Computed values

With first-order quasi-harmonic phonons in HSE06 (with r2SCAN's k-mesh correction), we obtain for Fe2TiSi [Fm-3m] an average linear thermal expansion coefficient at 300 K (HSE06) of 6.1 ppm/°C, an average linear CTE (300–1000 K, HSE06) of 7.0 ppm/°C, a HSE06 Grüneisen parameter γ at 300 K of 1.52, a HSE06 thermal pressure coefficient at 300 K of 4.69 MPa/K, a HSE06-calculated bulk modulus in the Reuss approximation at T = 300 K of 253.5 GPa and an isobaric molar heat capacity at 300 K using the HSE06 hybrid functional of 83.6 J/(mol K).
Calculations on YScCoRu [F-43m] with DFT (r2SCAN) yield an energy above the convex hull of 91 meV/atom, an E_coh of 5.07 eV atom⁻¹, a N(EF) of 0.63 per eV per atom, a bare electronic specific heat coefficient γ of 5.96 mJ/(mol K²) and a density of 6.83 g/cm³.
With PBEsol+DMFT, we obtain for CaCo2Si2 [I4/mmm] (+2.4% biaxial strain in the (001) plane) a Sommerfeld parameter γ of 7.770 mJ/(mol K²).
With r2SCAN+rVV10, we obtain for TlTmS2 [R-3m] a CV at 50 K of 40.0 J/(mol K), a CV at 100 K of 67.2 J/(mol K), a CV at 200 K of 88.4 J/(mol K), a CV at 298 K of 94.4 J/(mol K), a CV at 600 K of 98.4 J/(mol K) and a CV at 1000 K of 99.2 J/(mol K).
Calculations on the (10-10) surface of MnAl5 [P-62m] (8.1 Å film) with PBEsol+DMFT yield a Sommerfeld parameter γ of 7.836 mJ/(mol K²).
Calculations on Ba8Zr3Sb4O24 [I4/mmm] with r2SCAN, harmonic, at constant volume yield a harmonic heat capacity at 298 K by r2SCAN of 788 J/(mol K).
With DFT (r2SCAN), we obtain for MgLu3N [Pm-3m] a lowest ω_opt(Γ) (< 0 if imaginary) of 92.14 cm-1, an average linear CTE at 300 K of 7.997 ppm/°C, an average Grüneisen parameter at 300 K of 1.147, a Cp (300 K) of 117.80 J/(mol K) and an entropy (298.15 K) of 174.75 J/(mol K).
With DFT (r2SCAN), we obtain for NiIn with Zn on 4 of 12 Ni sites and Al on 1 of 12 In sites a volume change on formation from the elements of -5.07 %, a formation enthalpy of -0.198 eV/atom and an energy relative to competing phases of 0.040 eV/atom.
With PBEsol+DMFT, we obtain for Ni3Sn(10-10) surface [P63/mmc] (4.5 Å film) a Sommerfeld parameter γ of 18.456 mJ/(mol K²).
Calculations on Ni2TeS6 [P-31m] with PBEsol+DMFT yield a Sommerfeld parameter γ of 13.464 mJ/(mol K²).
With r2SCAN+rVV10, we obtain for HfSnS3 [Pnma] a S_vib(50 K) of 25.5 J/(mol K), a S_vib(100 K) of 62.0 J/(mol K), a S_vib(200 K) of 123.5 J/(mol K), a S_vib(298 K) of 167.5 J/(mol K), a S_vib(600 K) of 250.5 J/(mol K) and a S_vib(1000 K) of 313.5 J/(mol K).
Calculations on ZrTi2Co [Pnma] with DFT (r2SCAN) yield an energy above the convex hull of 84 meV/atom, an E_coh of 5.07 eV atom⁻¹, a N(EF) of 0.98 per eV per atom, a bare electronic specific heat coefficient γ of 9.24 mJ/(mol K²) and a density of 6.07 g/cm³.
With DFT (r2SCAN), we obtain for YPdAu2 [Pmmn] an energy above the convex hull of 3 meV/atom, an E_coh of 4.58 eV atom⁻¹, a N(EF) of 0.34 per eV per atom, a bare electronic specific heat coefficient γ of 3.20 mJ/(mol K²), a density of 13 g/cm³ and a formation enthalpy with spin-orbit coupling of -0.824 eV atom⁻¹.
With r2SCAN+rVV10, we obtain for RbK3Pd2As2 [Pm] an energy above the convex hull of 2 meV/atom, an E_coh of 2.80 eV atom⁻¹, a N(EF) of 0.33 per eV per atom, a bare electronic specific heat coefficient γ of 6.16 mJ/(mol K²) and a density of 4.21 g/cm³.
Calculations on In7Sn3Bi2 [P2/m] with DFT (r2SCAN) yield an energy above the convex hull of 103 meV/atom, an E_coh of 2.52 eV atom⁻¹, a N(EF) of 0.45 per eV per atom, a bare electronic specific heat coefficient γ of 12.8 mJ/(mol K²), a density of 7.74 g/cm³ and a formation enthalpy with spin-orbit coupling of 0.075 eV atom⁻¹.
Calculations on NbCr2 [P63/mmc] with DFT (r2SCAN) yield an energy above the convex hull of 168 meV/atom, an E_coh of 4.30 eV atom⁻¹, a N(EF) of 0.88 per eV per atom, a bare electronic specific heat coefficient γ of 6.18 mJ/(mol K²) and a density of 7.88 g/cm³. Experimentally, it has a density of 7.6 g/cm³ (C14).
Calculations on CoMnS3(010) surface [P21/m] (6.5 Å film) with PBEsol+DMFT yield a Sommerfeld parameter γ of 25.090 mJ/(mol K²).
With DFT (r2SCAN), we obtain for Ba2Al2Si3 [C2/m] an energy above the convex hull of 68 meV/atom, an E_coh of 3.97 eV atom⁻¹, a N(EF) of 0.39 per eV per atom, a bare electronic specific heat coefficient γ of 6.44 mJ/(mol K²) and a density of 3.63 g/cm³.
Calculations on Nb2PdSe2S4 [C2/m] with r2SCAN+rVV10 yield an energy above the convex hull of 0.0 meV/atom, an E_coh of 4.89 eV atom⁻¹, a N(EF) of 0.16 per eV per atom, a bare electronic specific heat coefficient γ of 3.42 mJ/(mol K²) and a density of 5.25 g/cm³.
Calculations on Ni2Ge [P4/nmm] with DFT (r2SCAN) yield an energy above the convex hull of 25 meV/atom, an E_coh of 4.63 eV atom⁻¹, a N(EF) of 0.26 per eV per atom, a bare electronic specific heat coefficient γ of 1.86 mJ/(mol K²) and a density of 8.69 g/cm³.
Calculations on K6MgO4 [P63mc] with DFT (r2SCAN) yield a CV at 50 K of 64 J/(mol K), a CV at 100 K of 148 J/(mol K), a CV at 200 K of 222 J/(mol K), a CV at 298 K of 248 J/(mol K), a CV at 600 K of 267 J/(mol K) and a CV at 1000 K of 272 J/(mol K).
Calculations on Ba5Ca6 [Immm] with DFT (r2SCAN) yield an energy above the convex hull of 84 meV/atom, an E_coh of 1.98 eV atom⁻¹, a N(EF) of 0.80 per eV per atom, a bare electronic specific heat coefficient γ of 20.7 mJ/(mol K²) and a density of 2.55 g/cm³.
With a learned potential, harmonic, on a structure that the potential relaxed and DFT didn't, we obtain for Ti2GeN [P63/mmc] (element: Ge) an upper edge divided by lower edge of the lowest-frequency gap in the phonon spectrum computed with a machine-learning force field (1 without a gap) of 1.04, a vibrational zero-point energy calculated with a machine learning force field of 58.8 meV/atom, a vibrational contribution to the entropy at T = 298 K (ML potential) of 82.8 J/(mol K), a Ge-projected average phonon frequency ⟨ω⟩ (ML potential) of 164 cm-1 and a one-dimensional root-mean-square displacement of germanium at 298 K (MLIP) of 0.075 Å.
Calculations on TiNi2Pd3 [Cmmm] with DFT (r2SCAN) yield an energy above the convex hull of 95 meV/atom, an E_coh of 4.73 eV atom⁻¹, a N(EF) of 0.79 per eV per atom, a bare electronic specific heat coefficient γ of 11.16 mJ/(mol K²) and a density of 9.97 g/cm³.
With DFT (r2SCAN), we obtain for NaScS2 [R-3m] a S_vib(50 K) of 5.6 J/(mol K), a S_vib(100 K) of 27.6 J/(mol K), a S_vib(200 K) of 74.8 J/(mol K), a S_vib(298 K) of 109.6 J/(mol K), a S_vib(600 K) of 176.0 J/(mol K) and a S_vib(1000 K) of 226.0 J/(mol K).
With DFT (r2SCAN), we obtain for K2CdAu4S4 [Ibam] a CV at 50 K of 131 J/(mol K), a CV at 100 K of 189 J/(mol K), a CV at 200 K of 241 J/(mol K), a CV at 298 K of 257 J/(mol K), a CV at 600 K of 270 J/(mol K) and a CV at 1000 K of 273 J/(mol K).
Calculations on Sr3Cu4Au2 [C2/m] with DFT (r2SCAN) yield an energy above the convex hull of 61 meV/atom, an E_coh of 3.42 eV atom⁻¹, a N(EF) of 0.35 per eV per atom, a bare electronic specific heat coefficient γ of 7.47 mJ/(mol K²), a density of 7.25 g/cm³ and a formation enthalpy with spin-orbit coupling of -0.338 eV atom⁻¹.
With DFT (PBEsol), we obtain for SnSi3O8 [Cmmm] a lowest ω_opt(Γ) (< 0 if imaginary) of 176.9 cm-1, an average linear CTE at 300 K of 4.869 ppm/°C, an average Grüneisen parameter at 300 K of 1.272, a Cp (300 K) of 189.5 J/(mol K) and an entropy (298.15 K) of 134.0 J/(mol K).
Calculations on Al3O3(PO4) [R3m] with DFT (r2SCAN) yield a CV at 50 K of 12 J/(mol K), a CV at 100 K of 47 J/(mol K), a CV at 200 K of 120 J/(mol K), a CV at 298 K of 169 J/(mol K), a CV at 600 K of 235 J/(mol K) and a CV at 1000 K of 258 J/(mol K).
With DFT (r2SCAN), we obtain for skutterudite rhodium triphosphide (RhP3) a CV at 50 K of 6.4 J/(mol K), a CV at 100 K of 28.8 J/(mol K), a CV at 200 K of 66.0 J/(mol K), a CV at 298 K of 81.6 J/(mol K), a CV at 600 K of 94.8 J/(mol K) and a CV at 1000 K of 98.0 J/(mol K).
With DFT (r2SCAN), we obtain for Nb2(PO4)3 [C2/c] an energy above the convex hull of 0.0 meV/atom, an E_coh of 5.95 eV atom⁻¹, a N(EF) of 0.16 per eV per atom, a bare electronic specific heat coefficient γ of 6.6 mJ/(mol K²) and a density of 3.18 g/cm³.
With PBEsol+DMFT, we obtain for beta-Nb2C [P-31m] (-3% uniaxial strain along [11-20]) a Sommerfeld parameter γ of 2.919 mJ/(mol K²). As measured, unstrained Nb2C (orthorhombic) has a Sommerfeld coefficient of 0.84 mJ/(mol K²) (low-temperature specific heat).